compound  symmetry  method  result
Cs4Sn3PbI12  Pm  GGA-PBE  unit cell volume 951.9 Å³; number of formula units Z 1; volume per atom 47.60 Å³
Sc3ZnO  P63/m  MACE-MPA-0 (machine-learned potential)  unit cell volume 168.4 Å³; number of formula units Z 2
TaAu2  No. 65  GGA-PBEsol  unit cell volume 100.8 Å³; number of formula units Z 2
strontium orthogermanate  No. 139  MACE-MPA-0 (machine-learned potential)  unit cell volume 188.3 Å³; number of formula units Z 2